Simulation summary

crystal  theory  remark  result
Al0.9Mg0.1O1.45 on 4H-SiC  r²SCAN with hybrid band edges  a learned potential made the glass; this method failed a lab check: barrier for electrons  electron tunneling barrier 0.76 eV
TaB on AlGaSb2(001)  r²SCAN with HSE06 band edges  this method failed its lab check  electron Schottky barrier 0.56 eV; hole Schottky barrier 0.29 eV
MoSi2/Ga2AsP (110) contact  r²SCAN with HSE06 band edges  this method failed a lab check: a barrier's change between two contacts on one III–V crystal; this method failed a lab check: a barrier's change between two nitrides or other such compounds on Si or Ge  electron Schottky barrier 1.13 eV; hole Schottky barrier 0.68 eV
RhPb on SiGe(001)  r²SCAN with HSE06 band edges  this method failed its lab check  electron Schottky barrier 0.80 eV; hole Schottky barrier 0.24 eV